formula & symmetry & functional & absorption cross section per unit volume of a small sphere in water from 400 to 700 nm [μm²/μm³] & absorption cross section per unit volume of a small sphere in water from 700 to 1350 nm [μm²/μm³] \\
\hline
BaAuZn₂Ga & I4mm, tetragonal & r2SCAN meta-GGA & 18 & 4.1 \\
YZrCu & P4/nmm & r2SCAN meta-GGA & 17 & 5.2 \\
CaScIr & P4/nmm, tetragonal & r2SCAN meta-GGA & 20 & 4.7 \\
Ta₆PtSb & Pm-3, cubic & r2SCAN meta-GGA & 11 & 3.3 \\
BaIrCu₂ & R3m, rhombohedral & r2SCAN meta-GGA & 16 & 4.9 \\
Sr2In3Ge & Pmm2 & r2SCAN meta-GGA & 12 & 7.6 \\
Ag₂Zn₇Ga₂ & C2/m, monoclinic & r2SCAN meta-GGA & 7.8 & 2.3 \\
FeCoRh6 & P4/mmm & r2SCAN meta-GGA & 8.0 & 2.1 \\
BaCaAuZn & Amm2, orthorhombic & r2SCAN meta-GGA & 37 & 7.1 \\
Mg₄Rh₅Ge & P4/mmm, tetragonal & r2SCAN meta-GGA & 23 & 6.5 \\
CoNiZn2 & Cmmm & r2SCAN meta-GGA & 18 & 4.5 \\
HfPtZn2 & Cmcm & r2SCAN meta-GGA & 17 & 5.2 \\
WMoCr & P3m1, trigonal & r2SCAN meta-GGA & 8.6 & 3.3 \\
SrLaZn₄ & P6/mmm, hexagonal & r2SCAN meta-GGA & 26 & 6.8 \\
Sr₂IrInC & P4/mmm, tetragonal & r2SCAN meta-GGA & 31 & 6.5 \\
La₂Pd₂Pt₆Sb & Amm2, orthorhombic & r2SCAN meta-GGA & 16 & 4.3 \\